Calculated properties

Formula  Symmetry  Functional  Result
ordered Cd₀.₂₅Hg₀.₇₅S₀.₆₂₅Se₀.₃₇₅  P3m1  DFT-PBEsol  conventional cell volume (16 atoms) 425.8 Å³
NiGe  P213  DFT (LDA)  conventional cell volume 98.48 Å³; number of atoms in the cell 8
Ru₂PtAl₃ intermetallic  P4/mmm  DFT (r2SCAN)  conventional cell volume (Z = 1) 81.24 Å³; volume per atom 13.54 Å³
LiHfPtAl  F-43m  DFT (r2SCAN)  conventional cell volume (Z = 4) 248.8 Å³
Na₂PbGeS₄  I4̄2m  hybrid DFT (HSE06)  conventional cell volume 389.6 Å³; number of formula units Z 2; volume per atom 24.35 Å³
Ti₂IrRh₅ intermetallic  I4/mmm  PET-MAD-S 1.6 (machine-learned potential)  conventional cell volume (Z = 2) 224.9 Å³
cesium yttrium zinc telluride CsY₃Zn₄Te₂  R3m  DFT (r2SCAN)  conventional cell volume (hexagonal axes, 30 atoms) 832.5 Å³
ScAlTaNbO₈  Cm  DFT (LDA)  conventional cell volume 298.1 Å³; number of atoms in the cell 24
Ba4InO  Cmcm  vdW-DF3-opt2  conventional cell volume (Z = 4) 865.9 Å³
indium aluminum telluride InAlTe₃  Cc  r2SCAN+rVV10  conventional cell volume 677.8 Å³; number of formula units Z 4
Ba₃WB₂O₉  P1  DFT (r2SCAN)  conventional cell volume 225.0 Å³; number of atoms in the cell 15; volume per atom 15.00 Å³
Ba₂CuAgCd₂S₅  Cm  DFT (r2SCAN)  conventional cell volume 523.5 Å³; number of atoms in the cell 22
Ga2ZnGeN4  I-4  DFT (r2SCAN)  conventional cell volume 181.3 Å³; number of atoms in the cell 16
strontium tantalum oxynitride (SrTaO₂N)  P4/mmm  r2SCAN+rVV10  conventional cell volume 65.30 Å³; number of formula units Z 1
Mg₆WTeO₁₂  R3̄  DFT (r2SCAN)  conventional cell volume (hexagonal axes) 653.7 Å³; number of atoms in the cell 60; volume per atom 10.90 Å³
calcium gold arsenide CaAuAs  P6̄2m  DFT (r2SCAN)  conventional cell volume (9 atoms) 190.1 Å³
Ge2Te3  P-31m  r2SCAN+D4  conventional cell volume 298.0 Å³; number of atoms in the cell 10
silver scandium selenide AgScSe₂  I4₁/amd  MACE-MPA-0 (machine-learned potential)  conventional cell volume (16 atoms) 364.5 Å³; volume per atom 22.78 Å³
barium magnesium sulfide BaMg₂S₃  Immm  hybrid DFT (HSE06)  conventional cell volume 276.4 Å³; number of atoms in the cell 12
Ti₂Ni₉Zn intermetallic  P4/mmm  DFT (r2SCAN)  conventional cell volume (Z = 1) 135.0 Å³; volume per atom 11.25 Å³
TiIrCu₄ intermetallic  F4̄3m  DFT (r2SCAN)  conventional cell volume 298.6 Å³; number of atoms in the cell 24
NiCu₁₅ intermetallic  P6̄m2  DFT (r2SCAN)  conventional cell volume (Z = 1) 182.1 Å³
Mg₃PdGa₂Al₃ intermetallic  P6̄2m  optB88-vdW  conventional cell volume (Z = 1) 166.3 Å³
ordered Th₂Ge₀.₅Si₀.₅  I422  DFT (r2SCAN)  conventional cell volume 331.8 Å³; number of atoms in the cell 12
spinel zinc indate  -  DFT-PBE  conventional cell volume (Z = 8) 742.3 Å³
lanthanum iron aluminum oxide La₃FeAl₂O₉  P4/mmm  PET-OMat-S (machine-learned potential)  conventional cell volume (15 atoms) 168.4 Å³; volume per atom 11.22 Å³
TaNiPt  Pmma  DFT (r2SCAN)  conventional cell volume (Z = 4) 175.1 Å³
LiGe₂Te₃  C2/m  r2SCAN+rVV10  conventional cell volume 681.1 Å³; number of atoms in the cell 24; volume per atom 28.38 Å³
B₄As₃P  P4̄3m  B1WC  conventional cell volume 103.4 Å³; number of formula units Z 1
nickel platinum phosphide NiPtP  P2₁/m  DFT (r2SCAN)  conventional cell volume 78.78 Å³; number of formula units Z 2
LaC₂IO₆  C2/c  r2SCAN+rVV10  conventional cell volume (40 atoms) 596.4 Å³
Ca₂Pt₂Ga intermetallic  Immm  hybrid DFT (HSE06)  conventional cell volume (10 atoms) 213.7 Å³